First-principles data

At the LDA level, Mo2 Re1 S5 Te1 (Cm, monoclinic) shows a unit cell volume (18 atoms) of 328.7 Å³ and a volume per atom of 18.26 Å³.

According to r²SCAN, ReCoP (Pnma) has a unit cell volume (Z = 4) of 140.6 Å³.

At the PET-OMat-S (machine-learned potential) level, C3 Hf4 Ta1 V1 (P3m1, trigonal) shows a unit cell volume (Z = 1) of 135.4 Å³.

According to PET-OMAD-S (machine-learned potential), Pb1 Sn1 Te2 (P4/mmm, tetragonal) has a unit cell volume (Z = 1) of 129.3 Å³ and a volume per atom of 32.32 Å³.

According to r2SCAN+SOC, Cl5 F1 K1 Pd1 Rb2 (Cm, monoclinic) has a unit cell volume (20 atoms) of 547.2 Å³.

According to HSE06+D3(BJ), Al2 Hf1 N2 (C2/m, monoclinic) has a unit cell volume of 109.8 Å³ and a number of formula units Z of 2.

At the r²SCAN level, Sc3RuGa2Zn3 (P-62m) shows a unit cell volume (Z = 1) of 155.5 Å³.

At the r2SCAN+SOC level, Nb3C2 (R-3c) shows a unit cell volume (hexagonal axes, 30 atoms) of 390.4 Å³.